Task: estimate the r2SCAN result for CaMg2Ga2N4 in Cm.
Answer: constant-volume specific heat capacity at 298 K 0.596 J/(g K)

Q: What does r2SCAN with spin–orbit coupling give for holes in trigonal Ba3N2O12Si6 in P-3, No. 147?
A: The Seebeck coefficient S at T = 900 K and doping concentration 1e+18 cm⁻³ is 785 μV/K, the Seebeck coefficient S at T = 900 K and doping concentration 1e+19 cm⁻³ is 587 μV/K, the Seebeck coefficient S at T = 900 K and doping concentration 1e+20 cm⁻³ is 389 μV/K and the Seebeck coefficient S at T = 900 K and doping concentration 1e+21 cm⁻³ is 189 μV/K.

Q: What does r2SCAN give for NaCdInF6 in P42nm?
A: The energy above the hull (EAH) is 8 meV/atom, the cohesion energy is 3.85 eV atom⁻¹ and the theoretical density is 4.61 g cm⁻³.

Task: estimate the r2SCAN+rVV10 result for B₄₆H₂₉C₁₅N₁₀ glass (1.851 g/cm3) (remark: a learned potential made the glass).
Answer: harmonic phonon specific heat at 100 K 0.224 J/(g K), harmonic phonon specific heat at 150 K 0.440 J/(g K), harmonic phonon specific heat at 200 K 0.677 J/(g K), harmonic phonon specific heat at 250 K 0.913 J/(g K), harmonic phonon specific heat at 300 K 1.14 J/(g K) and harmonic phonon specific heat at 400 K 1.51 J/(g K)